Computed values

| compound | space group | system | theory | remark | result |
|---|---|---|---|---|---|
| monoclinic YSc2ZrAs4 | P2/m, no. 10 | - | r2SCAN | - | distance to the convex hull 20 meV/atom; cohesive energy per atom 5.24 eV/atom; density of states at the Fermi level 0.23 per eV per atom; Sommerfeld parameter γ from the bare DOS at EF 4.32 mJ/(mol K²); crystal density 5.54 g/cc |
| orthorhombic SrIr2O4 | Pnma, no. 62 | element: Sr | harmonic phonons in HSE06 (as a correction to r2SCAN's) | - | first phononic band gap edge ratio ω_top/ω_bottom from HSE06 (1 when there is no gap) 1.13; harmonic ZPVE at the HSE06 level 68.7 meV/atom; S_vib (298 K, HSE06) 130.9 J/(mol K); CV (298 K, harmonic, HSE06) 130.9 J/(mol K); average vibrational frequency of Sr (HSE06) 164 cm-1; HSE06 mean force constant of Sr 154 N/m |
| triclinic ZnS2O7 (zinc disulfate) | P-1, no. 2 | - | r2SCAN | - | Cv(50 K) 33 J/(mol K); Cv(100 K) 73 J/(mol K); Cv(200 K) 126 J/(mol K); Cv(298 K) 159 J/(mol K); Cv(600 K) 211 J/(mol K); Cv(1000 K) 233 J/(mol K) |
| monoclinic BaAg2Bi2 | P2_1/m, no. 11 | - | r2SCAN+rVV10 | - | distance to the convex hull 17 meV/atom; cohesive energy per atom 3.20 eV/atom; density of states at the Fermi level 0.38 per eV per atom; Sommerfeld parameter γ from the bare DOS at EF 4.45 mJ/(mol K²); crystal density 8.91 g/cc; formation enthalpy with spin-orbit coupling -0.463 eV/atom |
| hexagonal La7Ir5In6Ge3 | P-6, no. 174 | - | r2SCAN | - | distance to the convex hull 6 meV/atom; cohesive energy per atom 5.07 eV/atom; density of states at the Fermi level 0.77 per eV per atom; Sommerfeld parameter γ from the bare DOS at EF 38.0 mJ/(mol K²); crystal density 9.25 g/cc; formation enthalpy with spin-orbit coupling -0.818 eV/atom |
| monoclinic Y3Zn2In2 | C2/m, no. 12 | - | r2SCAN | - | distance to the convex hull 54 meV/atom; cohesive energy per atom 3.38 eV/atom; density of states at the Fermi level 0.61 per eV per atom; Sommerfeld parameter γ from the bare DOS at EF 10.08 mJ/(mol K²); crystal density 6.01 g/cc |
| Nb2MnFeIr2Al2 | P-4m2 | +1.5% biaxial strain in the (001) plane | PBEsol+DMFT | - | electronic specific heat coefficient Cel/T 34.048 mJ/(mol K²) |
| tetragonal Pb2RuTaO6 | P4/mmm, no. 123 | biaxially strained by -2% in the (110) plane | PBEsol+DMFT | - | electronic specific heat coefficient Cel/T 23.64 mJ/(mol K²) |
| monoclinic TeSe5 | C2, no. 5 | - | PBEsol | - | orientation-averaged linear thermal expansion coefficient αL(300 K) 21.80 ×10⁻⁶ K⁻¹; thermodynamic Grüneisen parameter γth at 300 K 1.048; isobaric heat capacity Cp at T = 300 K 147.96 J/(mol K); entropy (298.15 K) 253.98 J/(mol K) |
| amorphous zinc zirconium indium oxide (Zn0.7Zr0.22In0.08O1.26) | - | - | r2SCAN+rVV10 | a learned potential made the glass | phonon entropy at 300 K 2.74 k_B per atom; energy of zero-point motion 59.5 meV/atom |
| tetragonal CaMoO3 | I4/mcm, no. 140 | constrained to the SrMoO3 lattice | PBEsol+DMFT | - | electronic specific heat coefficient Cel/T 10.020 mJ/(mol K²) |
| rhombohedral Pd6Cu3Ag2 | R-3m, no. 166 | - | r2SCAN | - | distance to the convex hull 33 meV/atom; cohesive energy per atom 3.88 eV/atom; density of states at the Fermi level 0.56 per eV per atom; Sommerfeld parameter γ from the bare DOS at EF 14.4 mJ/(mol K²); crystal density 10.9 g/cc |
| trigonal Ti3VC2P2 | P3m1, no. 156 | - | r2SCAN | - | distance to the convex hull 11 meV/atom; cohesive energy per atom 6.14 eV/atom; density of states at the Fermi level 0.44 per eV per atom; Sommerfeld parameter γ from the bare DOS at EF 8.32 mJ/(mol K²); crystal density 4.79 g/cc |
| YOs2Si2 | I4/mmm | - | r2SCAN | - | Cv(50 K) 28.5 J/(mol K); Cv(100 K) 63.0 J/(mol K); Cv(200 K) 97.0 J/(mol K); Cv(298 K) 110.0 J/(mol K); Cv(600 K) 120.5 J/(mol K); Cv(1000 K) 123.0 J/(mol K) |
| Li3CuU2Se6 | P-1 | - | r2SCAN | - | distance to the convex hull 33 meV/atom; cohesive energy per atom 4.23 eV/atom; density of states at the Fermi level 0.18 per eV per atom; Sommerfeld parameter γ from the bare DOS at EF 5.2 mJ/(mol K²); crystal density 6.10 g/cc; formation enthalpy with spin-orbit coupling -1.341 eV/atom |
| Zr2GaSb3 | P-4m2 | - | r2SCAN | - | distance to the convex hull 0.0 meV/atom; cohesive energy per atom 4.30 eV/atom; density of states at the Fermi level 0.32 per eV per atom; Sommerfeld parameter γ from the bare DOS at EF 4.56 mJ/(mol K²); crystal density 7.57 g/cc; formation enthalpy with spin-orbit coupling -0.662 eV/atom |
| hexagonal Hf8Ti3Ta5Al12 | P6mm, no. 183 | - | r2SCAN, quasi-harmonic to first order, at constant pressure, with the electrons' part, if any | - | r2SCAN-calculated heat capacity Cp at 300 K 650 J/(mol K) |
| ZrPd2Ga | P63/mmc | - | PBEsol+DMFT | - | electronic specific heat coefficient Cel/T 7.380 mJ/(mol K²) |
| monoclinic FeV2Se4 | Cm, no. 8 | - | r2SCAN | - | Cv(50 K) 46.9 J/(mol K); Cv(100 K) 109.9 J/(mol K); Cv(200 K) 153.3 J/(mol K); Cv(298 K) 164.5 J/(mol K); Cv(600 K) 172.2 J/(mol K); Cv(1000 K) 173.6 J/(mol K) |
| monoclinic RbRh3O6 | C2/m, no. 12 | constrained to the RbCo3O6 lattice | PBEsol+DMFT | - | electronic specific heat coefficient Cel/T 42.35 mJ/(mol K²) |
| rhombohedral Nb3VC2N2 | R-3m, no. 166 | - | PBEsol+DMFT | - | electronic specific heat coefficient Cel/T 23.248 mJ/(mol K²) |
| monoclinic SrHf4Te8 | C2/m, no. 12 | - | r2SCAN+rVV10 | - | distance to the convex hull 42 meV/atom; cohesive energy per atom 4.83 eV/atom; density of states at the Fermi level 0.37 per eV per atom; Sommerfeld parameter γ from the bare DOS at EF 11.3 mJ/(mol K²); crystal density 6.92 g/cc; formation enthalpy with spin-orbit coupling -1.070 eV/atom |
| Co2Ni2InSb | P-6m2 | (11-20) surface, 6.4 Å film | PBEsol+DMFT | not the ground state | electronic specific heat coefficient Cel/T 86.10 mJ/(mol K²) |
| orthorhombic V5Cu | Cmmm, no. 65 | - | r2SCAN | - | distance to the convex hull 42 meV/atom; cohesive energy per atom 4.50 eV/atom; density of states at the Fermi level 0.91 per eV per atom; Sommerfeld parameter γ from the bare DOS at EF 12.90 mJ/(mol K²); crystal density 6.67 g/cc |
| RuIrS4 | P21/c | - | r2SCAN | - | distance to the convex hull 71 meV/atom; cohesive energy per atom 4.75 eV/atom; density of states at the Fermi level 0.41 per eV per atom; Sommerfeld parameter γ from the bare DOS at EF 5.76 mJ/(mol K²); crystal density 7.69 g/cc; formation enthalpy with spin-orbit coupling -0.537 eV/atom |
| trigonal BaYPt2P2 | P-3m1, no. 164 | - | r2SCAN | - | distance to the convex hull 16 meV/atom; cohesive energy per atom 5.42 eV/atom; density of states at the Fermi level 0.19 per eV per atom; Sommerfeld parameter γ from the bare DOS at EF 2.70 mJ/(mol K²); crystal density 8.72 g/cc; formation enthalpy with spin-orbit coupling -1.357 eV/atom |
| Ta4Nb4Rh | I4/mmm | - | r2SCAN | - | distance to the convex hull 0.0 meV/atom; cohesive energy per atom 7.19 eV/atom; density of states at the Fermi level 0.85 per eV per atom; Sommerfeld parameter γ from the bare DOS at EF 18.00 mJ/(mol K²); crystal density 12.71 g/cc; formation enthalpy with spin-orbit coupling -0.190 eV/atom |
| tetragonal Pd7Zn | I4/mmm, no. 139 | - | r2SCAN | - | distance to the convex hull 6 meV/atom; cohesive energy per atom 3.95 eV/atom; density of states at the Fermi level 1.25 per eV per atom; Sommerfeld parameter γ from the bare DOS at EF 23.52 mJ/(mol K²); crystal density 11.44 g/cc |
| BaCdAsF | P4/nmm | - | r2SCAN | - | Cv(50 K) 40.0 J/(mol K); Cv(100 K) 72.0 J/(mol K); Cv(200 K) 90.8 J/(mol K); Cv(298 K) 95.6 J/(mol K); Cv(600 K) 98.8 J/(mol K); Cv(1000 K) 99.2 J/(mol K) |
| tetragonal MnCu5Au2 | I4/mmm, no. 139 | - | r2SCAN | - | distance to the convex hull 88 meV/atom; cohesive energy per atom 3.72 eV/atom; density of states at the Fermi level 0.31 per eV per atom; Sommerfeld parameter γ from the bare DOS at EF 5.84 mJ/(mol K²); crystal density 11.81 g/cc; formation enthalpy with spin-orbit coupling -0.032 eV/atom |
| cubic ZnAl2Se4 (zinc aluminum selenide) | Fd-3m, no. 227 | - | r2SCAN | - | vibrational entropy S_vib at T = 50 K 18.9 J/(mol K); vibrational entropy S_vib at T = 100 K 67.9 J/(mol K); vibrational entropy S_vib at T = 200 K 156.1 J/(mol K); vibrational entropy S_vib at T = 298 K 218.4 J/(mol K); vibrational entropy S_vib at T = 600 K 335.3 J/(mol K); vibrational entropy S_vib at T = 1000 K 423.5 J/(mol K) |
| monoclinic TiNb2C2 | C2/c, no. 15 | - | r2SCAN | - | distance to the convex hull 53 meV/atom; cohesive energy per atom 7.26 eV/atom; density of states at the Fermi level 0.66 per eV per atom; Sommerfeld parameter γ from the bare DOS at EF 7.80 mJ/(mol K²); crystal density 6.64 g/cc |